Calculated properties

Formula & Symmetry & Theory & Result \\
\hline
BaMnAs2 & Cmcm & r2SCAN & conventional cell volume (16 atoms) 407.8 Å³ \\
Al$_5$NAs$_2$P$_2$ & R3m, rhombohedral & HSE06 & conventional cell volume (hexagonal axes) 577.4 Å³; number of formula units Z 3 \\